Q: What does Stillinger-Weber (force field) give for Hg3CdSeSTe2 [Cm]?
A: The cell volume is 479.2 Å³ and the number of atoms in the cell is 16.

Task: estimate the r²SCAN+U result for TiCuLaBaO6 [Pma2].
Answer: volume of the unit cell (40 atoms) 490.4 Å³

Task: estimate the r2SCAN result for Ce2AsON [P3m1].
Answer: volume of the unit cell (5 atoms) 92.50 Å³

Task: estimate the PET-MAD-S 1.6 (machine-learned potential) result for In2Li2RbCs3Cl12 [R3m].
Answer: cell volume (hexagonal axes, 60 atoms) 1672 Å³ and volume per atom 27.86 Å³